TiCrRe2 in Fm-3m, wavelength: 633, thickness: 10 by DFT-PBE -> minimum plasma energy over polarizations 3.91 eV, optical reflectivity at a wavelength of 633 nm 64 %, −Re(ε)/Im(ε) at a wavelength of 633 nm 0.10, L* 83, a* value 1, b* (yellowness/blueness) 3
K4Ag3O4 (potassium silver oxide) in I4/mmm by DFT-r2SCAN -> D_calc 3.70 g cm⁻³, energy of cohesion 2.91 eV atom⁻¹, total density of states (TDOS) at EF 0.181 per eV per atom